{"compound": "V4Co5Sb5", "space_group": "I-4", "method": "r2SCAN meta-GGA", "bulk elastic modulus [GPa]": 152}
{"compound": "Zr2La2O5S2", "space_group": "I4/mmm", "system": "p-type carriers", "method": "HSE06 + SOC", "S (600 K, doping 1e+18 cm⁻³) [uV/K]": 602, "S (600 K, doping 1e+19 cm⁻³) [uV/K]": 405, "S (600 K, doping 1e+20 cm⁻³) [uV/K]": 219, "S (600 K, doping 1e+21 cm⁻³) [uV/K]": 91}
{"compound": "ZrAgKF6", "space_group": "P312", "method": "r2SCAN meta-GGA", "remark": "doubtful: two programs disagree under PBEsol", "unit cell dimension c [Å]": 5.213}
{"compound": "Pu2ThNa3Se6", "space_group": "C2/m", "method": "HSE06 hybrid DFT", "theoretical energy band gap [eV]": 0.37}
{"compound": "SnBaS3", "space_group": "Pnma", "method": "derived from HSE06 and from an estimate of the branch point (r²SCAN+rVV10)", "E_BP − E_CBM (shifted) [eV]": -0.275}
{"compound": "hexagonal LiIO3", "system": "evaluated at temperature T = 300 K", "method": "r2SCAN meta-GGA", "single-grain lattice thermal conductivity κ_l (a axis, 100 nm grain) [W/m-K]": 1.9, "b-axis lattice thermal conductivity of a single 100 nm grain [W/m-K]": 1.9, "c-axis lattice thermal conductivity of a single 100 nm grain [W/m-K]": 2.0}
{"compound": "β-U3O8", "method": "r²SCAN+rVV10", "mass per unit volume [g/cm3]": 8.34, "E_hull (compound itself excluded from the hull) [meV/atom]": -4, "atomisation energy per atom [eV per atom]": 7.15, "measured": "density 8.32 g/cm³ (β)"}
{"compound": "CrScY2S6", "space_group": "P21/c", "system": "(10-1)-oriented surface, top layer S, then S and S, from the bulk band edges", "method": "r2SCAN meta-GGA", "valence band maximum below the vacuum level [eV]": 5.92}
{"compound": "Ni2Te4I", "space_group": "C2/m", "method": "r²SCAN+rVV10", "area-normalized exfoliation energy [meV/Å^2]": 22.2}
{"compound": "Zn3Pd4Mn", "space_group": "Pmmm", "method": "r2SCAN meta-GGA", "mean atomic volume [Å³ per atom]": 14.2}
{"compound": "P63/mcm Sc5Si3(10-10) on Pnma SrSnO3(001)", "method": "r²SCAN+rVV10", "shortest interatomic distance across the interface [Å]": 2.04, "interfacial dipole [eV]": -0.305}
{"compound": "Cu2GdLiF8", "space_group": "I222", "method": "r2SCAN meta-GGA", "mean atomic volume [Å³ per atom]": 11.8}
{"compound": "AlTa4C3 MAX phase", "method": "r2SCAN meta-GGA", "average linear TEC at T = 1000 K [ppm/K]": 6.8, "average linear TEC at T = 1300 K [ppm/K]": 6.9}
{"compound": "CsUP2O8", "space_group": "C2/m", "method": "r²SCAN+U", "magnetic moment [μB/atom]": 0.08}
{"compound": "Mg2RbCs2Br7", "space_group": "I4/mmm", "method": "r²SCAN+rVV10", "m* of holes parallel to the (001) plane [m_e]": 3.4, "hole mass parallel to the c-axis [m_e]": 42}
{"compound": "HfCoGa", "space_group": "P-62m", "method": "r2SCAN meta-GGA", "elastic shear modulus [GPa]": 79.6, "E-modulus [GPa]": 204, "Poisson ratio": 0.28, "mass per unit volume [g/cm3]": 11.3, "B [GPa]": 155, "universal anisotropy index A^U": 0.62}
{"compound": "AuTe2I", "space_group": "Pmma", "system": "p-type carriers", "method": "r²SCAN + SOC", "remark": "The undoped crystal's own electrons and holes change the coefficient by 10 μV/K or more up to 10²⁰ per cm³ at 300 K, up to 10²⁰ at 600 K and up to 10²⁰ at 900 K, and the second set's often at heavier doping and lower temperature too. Those values hang on the overlap, and on giving electrons and holes the same relaxation time. r2SCAN can close a real gap. HSE06 gives these bands no gap", "maximum PF/τ at room temperature [×10¹⁰ W/(m K² s)]": 2.2, "maximum PF/τ at 600 K [×10¹⁰ W/(m K² s)]": 9.0, "maximum PF/τ at 900 K [×10¹⁰ W/(m K² s)]": 17}
{"compound": "scheelite-type WPbO4", "method": "B3LYP", "E_form [eV per atom]": -2.10, "measured": "formation enthalpy -1121 kJ/mol (298 K)"}
{"compound": "Zr2OS3", "space_group": "C2/m", "method": "r2SCAN meta-GGA", "bulk elastic modulus [GPa]": 60}
{"compound": "barium hexagallate (Ga12BaO19)", "method": "HSE06 hybrid DFT", "theoretical energy band gap [eV]": 4.16}
{"compound": "ZnZr6Sb2", "space_group": "P31m", "system": "neutral Zr monovacancy (11-fold site), 27-atom simulation cell, with respect to the elemental phases", "method": "r²SCAN+SOC", "remark": "doubtful: it includes the strain energy of another functional's geometry", "formation enthalpy [eV]": 3.18}
{"compound": "Al3InSbAs3", "space_group": "P3m1", "system": "-1.5% equibiaxial strain in (10-10)", "method": "PET-OMat-S (machine-learned potential)", "lowest zone-center optical phonon frequency (negative if imaginary) [cm-1]": 33.24}
{"compound": "alpha-Mg2C3", "system": "6 GPa", "method": "r²SCAN+rVV10", "absorption edge at α = 10 μm⁻¹ [eV]": 3.323, "reflectance (589 nm) [%]": 20.78, "real refractive index (589 nm)": 2.675, "k at 589 nm": 0.000, "real refractive index (193 nm)": 1.183, "k at 193 nm": 0.952}
{"compound": "Pd2Ca3", "space_group": "R-3", "method": "r2SCAN meta-GGA", "number of electrons in occupied 4d states per Pd atom": 9.7, "barycentre of the filled part of the Pd 4d band referenced to the Fermi energy [eV]": -2.85}
{"compound": "TiRhSn", "space_group": "P63/mmc", "method": "r2SCAN meta-GGA", "Im ε_inter at ħω = 0.5 eV": 47, "Im ε_inter at ħω = 0.75 eV": 27, "Im ε_inter at ħω = 1 eV": 36, "Im ε_inter at ħω = 1.25 eV": 23, "Im ε_inter at ħω = 1.5 eV": 20, "Im ε_inter at ħω = 2 eV": 16}
{"compound": "amorphous zirconium-yttrium-titanium (40 at.% Zr, 34 at.% Y and 26 at.% Ti)", "method": "r2SCAN meta-GGA", "remark": "a learned potential made the glass", "mass density ρ_m [g/cm3]": 5.278, "mean coordination number ⟨r⟩": 11.957, "bond length (mean) [Å]": 3.254, "energy of formation [eV per atom]": 0.194}
{"compound": "Be4HgS5", "space_group": "I-4", "system": "(132)-oriented surface", "method": "r²SCAN+rVV10", "surface energy [J/m2]": 0.70}
{"compound": "IrPSe", "space_group": "P213", "method": "the study of doping limits (r²SCAN, against HSE06's band edges)", "upper limit of the Fermi level under n-type doping, measured down from the CBM [eV]": 0.14, "p-type Fermi-level pinning energy above the valence-band maximum [eV]": 0.31, "minimum of the electron and hole doping limits [eV]": 0.14}
{"compound": "Ag2Mg3La", "space_group": "P6/mmm", "system": "neutral Mg monovacancy", "method": "r2SCAN meta-GGA", "vacancy-induced change in total magnetic moment [μ_B]": 0.00}
{"compound": "Au2SnH8", "space_group": "P-1", "method": "HSE06+D3(BJ)", "remark": "doubtful: the average over energy may be far from the value at the Fermi level itself, and can even change the other way", "electronic density of states near the Fermi level (within about 0.4 eV) [states/eV per atom]": 0.017}
{"compound": "AlCoRuMo", "space_group": "Pmmm", "method": "PET-OMat-S (machine-learned potential)", "remark": "without LO-TO splitting", "highest Γ-point phonon frequency [cm-1]": 353}
{"compound": "Pd3SrSi2", "space_group": "Imma", "method": "r2SCAN meta-GGA", "bare plasma frequency ω_pl [eV]": 3.47, "RMS Fermi velocity [×10⁵ m/s]": 4.08, "figure of merit ρ_0λ [×10⁻¹⁶ Ω m²]": 18.3, "minimum unscreened plasma frequency [eV]": 3.10, "ω_p,max [eV]": 4.08, "product of bulk resistivity and mean free path (ρ_0λ) along the optimal axis [×10⁻¹⁶ Ω m²]": 14.2}